Simulation summary

- Ag<sub>2</sub>HgS<sub>3</sub>SeSi (Cm, #8), electron transport: HSE06 + SOC Seebeck coefficient α for a doping density of 1e+18/cm³ at 600 K -381 uV/K, Seebeck coefficient α for a doping density of 1e+19/cm³ at 600 K -194 uV/K, Seebeck coefficient α for a doping density of 1e+20/cm³ at 600 K -67 uV/K
- copper cadmium indium sulfide CuCd<sub>2</sub>InS<sub>4</sub> (I-42m, #121), electron transport: r2SCAN + SOC (remark: The undoped crystal's own electrons and holes change the coefficient by 10 μV/K or more up to 10¹⁸ per cm³ at 900 K, and the second set's often at heavier doping and lower temperature too. Those values hang on the gap, and on giving electrons and holes the same relaxation time. r2SCAN usually makes a gap too narrow. HSE06 gives these bands a gap of 1.47 eV) Seebeck coefficient α for a doping density of 1e+18/cm³ at 600 K -317 uV/K, Seebeck coefficient α for a doping density of 1e+19/cm³ at 600 K -146 uV/K, Seebeck coefficient α for a doping density of 1e+20/cm³ at 600 K -50 uV/K
- trigonal Ba1 Ca1 O8 S2 (P-3m1), valence-band holes: HSE06 + SOC Seebeck coefficient α for a doping density of 1e+18/cm³ at 600 K 761 uV/K, Seebeck coefficient α for a doping density of 1e+19/cm³ at 600 K 562 uV/K, Seebeck coefficient α for a doping density of 1e+20/cm³ at 600 K 365 uV/K, Seebeck coefficient α for a doping density of 1e+21/cm³ at 600 K 180 uV/K
- barium strontium sulfide BaSr<sub>2</sub>S<sub>3</sub> (P-3m1, #164), free holes: HSE06 + SOC Seebeck coefficient α for a doping density of 1e+18/cm³ at 600 K 663 uV/K, Seebeck coefficient α for a doping density of 1e+19/cm³ at 600 K 465 uV/K, Seebeck coefficient α for a doping density of 1e+20/cm³ at 600 K 275 uV/K, Seebeck coefficient α for a doping density of 1e+21/cm³ at 600 K 123 uV/K
- Sr3CaSe4 (Cmmm), holes: HSE06 + SOC Seebeck coefficient α for a doping density of 1e+18/cm³ at 600 K 587 uV/K, Seebeck coefficient α for a doping density of 1e+19/cm³ at 600 K 390 uV/K, Seebeck coefficient α for a doping density of 1e+20/cm³ at 600 K 202 uV/K, Seebeck coefficient α for a doping density of 1e+21/cm³ at 600 K 72 uV/K
- OsSbSe (P21/c), electrons: HSE06 + SOC Seebeck coefficient α for a doping density of 1e+18/cm³ at 600 K -787 uV/K, Seebeck coefficient α for a doping density of 1e+19/cm³ at 600 K -589 uV/K, Seebeck coefficient α for a doping density of 1e+20/cm³ at 600 K -392 uV/K, Seebeck coefficient α for a doping density of 1e+21/cm³ at 600 K -199 uV/K
- SrCaO2 (R-3m), holes: HSE06 + SOC Seebeck coefficient α for a doping density of 1e+18/cm³ at 600 K 779 uV/K, Seebeck coefficient α for a doping density of 1e+19/cm³ at 600 K 581 uV/K, Seebeck coefficient α for a doping density of 1e+20/cm³ at 600 K 385 uV/K, Seebeck coefficient α for a doping density of 1e+21/cm³ at 600 K 208 uV/K
- Ba3CaGe2O8 (P-3m1), holes: HSE06 + SOC (remark: The holes are so heavy that they may hop rather than move in bands, which the calculation assumes) Seebeck coefficient α for a doping density of 1e+18/cm³ at 600 K 851 uV/K, Seebeck coefficient α for a doping density of 1e+19/cm³ at 600 K 653 uV/K, Seebeck coefficient α for a doping density of 1e+20/cm³ at 600 K 455 uV/K, Seebeck coefficient α for a doping density of 1e+21/cm³ at 600 K 261 uV/K
- cesium magnesium hydride Cs<sub>4</sub>Mg<sub>3</sub>H<sub>10</sub> (Cmce, #64), electron transport: HSE06 + SOC Seebeck coefficient α for a doping density of 1e+18/cm³ at 600 K -588 uV/K, Seebeck coefficient α for a doping density of 1e+19/cm³ at 600 K -391 uV/K, Seebeck coefficient α for a doping density of 1e+20/cm³ at 600 K -208 uV/K, Seebeck coefficient α for a doping density of 1e+21/cm³ at 600 K -74 uV/K
- lanthanum tin fluoride LaSnF<sub>7</sub> (P2<sub>1</sub>/c, #14), free holes: r2SCAN + SOC (remark: The holes are so heavy that they may hop rather than move in bands, which the calculation assumes) Seebeck coefficient α for a doping density of 1e+18/cm³ at 600 K 806 uV/K, Seebeck coefficient α for a doping density of 1e+19/cm³ at 600 K 607 uV/K, Seebeck coefficient α for a doping density of 1e+20/cm³ at 600 K 409 uV/K, Seebeck coefficient α for a doping density of 1e+21/cm³ at 600 K 210 uV/K
- Ag<sub>2</sub>GeMgSe<sub>4</sub> (I-4, #82), electron transport: r2SCAN + SOC Seebeck coefficient α for a doping density of 1e+18/cm³ at 600 K -340 uV/K, Seebeck coefficient α for a doping density of 1e+19/cm³ at 600 K -162 uV/K, Seebeck coefficient α for a doping density of 1e+20/cm³ at 600 K -69 uV/K
- Na-Cd-Sn compound Na<sub>2</sub>CdSn (P6<sub>3</sub>/mmc, #194), free holes: HSE06 + SOC Seebeck coefficient α for a doping density of 1e+18/cm³ at 600 K 6 uV/K, Seebeck coefficient α for a doping density of 1e+19/cm³ at 600 K 8 uV/K, Seebeck coefficient α for a doping density of 1e+20/cm³ at 600 K 25 uV/K, Seebeck coefficient α for a doping density of 1e+21/cm³ at 600 K 53 uV/K
- barium aluminum niobium oxide BaAlNbO<sub>5</sub> (C2/c, #15), electron transport: HSE06 + SOC Seebeck coefficient α for a doping density of 1e+18/cm³ at 600 K -773 uV/K, Seebeck coefficient α for a doping density of 1e+19/cm³ at 600 K -574 uV/K, Seebeck coefficient α for a doping density of 1e+20/cm³ at 600 K -376 uV/K, Seebeck coefficient α for a doping density of 1e+21/cm³ at 600 K -180 uV/K
- Ag3BiS3 (R3c), holes: HSE06 + SOC Seebeck coefficient α for a doping density of 1e+18/cm³ at 600 K 495 uV/K, Seebeck coefficient α for a doping density of 1e+19/cm³ at 600 K 299 uV/K, Seebeck coefficient α for a doping density of 1e+20/cm³ at 600 K 126 uV/K
- AgBiCl<sub>2</sub>S (Cmcm, #63), electron transport: HSE06 + SOC Seebeck coefficient α for a doping density of 1e+18/cm³ at 600 K -580 uV/K, Seebeck coefficient α for a doping density of 1e+19/cm³ at 600 K -382 uV/K, Seebeck coefficient α for a doping density of 1e+20/cm³ at 600 K -192 uV/K, Seebeck coefficient α for a doping density of 1e+21/cm³ at 600 K -50 uV/K
- ordered ZnTe<sub>0.5</sub>Se<sub>0.5</sub> (Cm, #8), free holes: r2SCAN + SOC Seebeck coefficient α for a doping density of 1e+18/cm³ at 600 K 539 uV/K, Seebeck coefficient α for a doping density of 1e+19/cm³ at 600 K 346 uV/K, Seebeck coefficient α for a doping density of 1e+20/cm³ at 600 K 182 uV/K, Seebeck coefficient α for a doping density of 1e+21/cm³ at 600 K 70 uV/K